{"formula": "ZrCoIrIn(110)", "sg": "No. 216", "case": "ZrCoIrIn termination above ZrCoIrIn", "xc": "DFT-r2SCAN", "vacuum work function [eV]": 4.2}
{"formula": "Fe6Co(02-27)", "sg": "No. 166", "xc": "DFT-r2SCAN", "vacuum work function [eV]": 3.7}
{"formula": "LaPd3Si(121)", "sg": "No. 74", "xc": "DFT-r2SCAN", "vacuum work function [eV]": 3.8}
{"formula": "Y6SbO12(0001)", "sg": "No. 148", "case": "3 O termination above 3 O and 3 Y", "xc": "DFT-r2SCAN", "vacuum work function [eV]": 6.3}